{"formula": "LaTi0.625Y0.375O3", "sg": "No. 62", "case": "configurationally random alloy", "xc": "r2SCAN+U", "average magnitude of the local Ti spin moment (atomic spheres) [Bohr magnetons]": 0.66}
{"formula": "Sc3.75Mn1.25Ge3", "sg": "No. 193", "case": "configurationally random alloy", "xc": "r²SCAN", "average magnitude of the local Mn spin moment (atomic spheres) [Bohr magnetons]": 3.98, "average magnitude of the local Sc spin moment (atomic spheres) [Bohr magnetons]": 0.06}